Computed values

Task: estimate the GGA-PBEsol result for Ti6Hf2NbIn3 in Cmmm, #65.
Answer: volume 18.5 Å³ per atom

Q: What does HSE give for CdTi(PO4)2 in C2/m, #12?
A: The theoretical least direct gap is 3.93 eV and the theoretical band gap with spin-orbit coupling is 3.90 eV.

Task: estimate the GGA-PBEsol result for Al5N2As3 in R3m, #160 (at 3 GPa).
Answer: lowest optical phonon at the zone centre (negative if imaginary) 39.04 cm⁻¹

Task: estimate the PBEsol+SOC result for Zn3Mo2O9 in P2_1/m, #11.
Answer: theoretical widest gap near the Fermi level 2.937 eV and theoretical gap between filled and empty levels 2.937 eV

Q: What does r²SCAN+rVV10 give for BaTb2S4 in Pnma (at 300 K)?
A: The median free path (heat carriers) is 44 nm, the median speed (heat carriers) is 2.3 km/s and the median lifetime (heat carriers) is 17 ps.

Task: estimate the r²SCAN result for G-La2Si2O7 in P21/c (at 300 K).
Answer: lattice thermal conductivity (a) 1.3 W/(m K), lattice thermal conductivity (b) 1.4 W/(m K) and lattice thermal conductivity (c) 1.6 W/(m K)

Q: What does r²SCAN give for La3CoIn3Sn2 in P-62m?
A: The sizes of spin moments (with spin-orbit coupling, Co) is 1.54 μB.

Q: What does r²SCAN + spin-orbit coupling give for electrons in InGa2Sb3 in Cc (remark: The undoped crystal's own electrons and holes change the coefficient by 10 μV/K or more up to 10¹⁸ per cm³ at 600 K and up to 10¹⁹ at 900 K, and the second set's often at heavier doping and lower temperature too. Those values hang on the gap, and on giving electrons and holes the same relaxation time. r2SCAN usually makes a gap too narrow. HSE06 gives these bands a gap of 0.40 eV)?
A: The Seebeck coefficient at 600 K (doping 1e+18 per cm³) is -145 μV/K, the Seebeck coefficient at 600 K (doping 1e+19 per cm³) is -170 μV/K and the Seebeck coefficient at 600 K (doping 1e+20 per cm³) is -137 μV/K.

Q: What does r²SCAN give for Ce2N2Se in P-3m1?
A: The field gradient Vzz (Ce) is 0.76 ×10²¹ V/m², the field gradient's asymmetry (Ce) is 0.00, the field gradient Vzz (N) is -0.43 ×10²¹ V/m², the field gradient's asymmetry (N) is 0.00, the quadrupole coupling size (N) is 0.213 MHz and the highest NQR line (N) is 0.160 MHz.

Q: What does r²SCAN+rVV10 give for RbTlCu2Cl4 in I222, #23?
A: The field gradient Vzz (Rb) is 2.48 ×10²¹ V/m², the field gradient's asymmetry (Rb) is 0.75, the quadrupole coupling size (Rb) is 8.02 MHz, the highest NQR line (Rb) is 4.37 MHz, the field gradient Vzz (Tl) is -4.52 ×10²¹ V/m² and the field gradient's asymmetry (Tl) is 0.26.

Q: What does r²SCAN give for Rh2NiGa in P4/mmm, #123?
A: The permittivity at 633 nm (ε1) is -0.55 and the permittivity at 633 nm (ε2) is 30.

Q: What does r²SCAN+rVV10 give for La5BiTe4 in I4/mmm?
A: The unscreened plasma energy of free electrons is 4.28 eV, the least unscreened plasma energy over polarisations is 3.98 eV, the lowest plasmon is 10.53 eV, the sunlight absorbed by an opaque piece is 58 %, the daylight through a 10 nm film is 63 % and the width of hyperbolic range is 0.00 eV.

Q: What does r²SCAN give for K4Ca(CN2)3 in Im-3m, #229?
A: The mean electron effective mass is 0.99 electron masses.

Q: What does r²SCANh give for Yb2ScTaO6 in P2_1/c, #14?
A: The theoretical band gap is 1.07 eV.

Q: What does r²SCAN give for LiCuSiS3 in P1, #1 (2 + 2 superlattice)?
A: The hole mass (harmonic mean over directions) is 0.983 m_e.

Task: estimate the r²SCAN result for Ba4LaPt3O12 in C2/m, #12.
Answer: bulk modulus 104 GPa